- KCaSb in P4/nmm: PET-MAD-S 1.6 (machine-learned potential) unit cell volume (6 atoms) 232.9 Å³
- CaMn6P4 in P-6m2: PBE unit cell volume 140.8 Å³, number of formula units Z 1
- double perovskite Cs₂AgAsCl₆: PBEsol unit cell volume (Z = 4) 1105 Å³
- BaGa₃Si in I4mm: r2SCAN unit cell volume (10 atoms) 219.0 Å³, volume per atom 21.90 Å³
- Rb₂HfTeO₆ in Fm3̄m: r2SCAN+rVV10 unit cell volume (40 atoms) 528.0 Å³
- Hg₄ZnSe₅ in R3m: CHGNet 0.3.0 (machine-learned potential) unit cell volume (hexagonal axes) 878.0 Å³, number of formula units Z 3
- KLaSi4 in Pmmm: PBE unit cell volume 158.3 Å³, number of formula units Z 1
- SnIn₂Se₄ in I4̄m2: r2SCAN unit cell volume (14 atoms) 369.0 Å³
- RbCaSbBr6 in P312: PET-OMat-S (machine-learned potential) unit cell volume 370.7 Å³, number of formula units Z 1, volume per atom 41.19 Å³
- YVO₄ in I4₁/amd: r2SCAN unit cell volume 319.4 Å³, number of formula units Z 4
- Hg₃SO₄ in C2: r2SCAN+rVV10 unit cell volume 281.9 Å³, number of formula units Z 2
- La₃BiS₆ in P2₁/m: r2SCAN unit cell volume 498.0 Å³, number of atoms in the cell 20